Computed values

* Cs2MgPbP2 (P-4m2): DFT-r2SCAN unit cell volume (6 atoms) 196.9 Å³
* magnesium cadmium tin sulfide Mg3CdSn2S6 (P4mm): rev-vdW-DF2 unit cell volume 292.2 Å³, number of formula units Z 1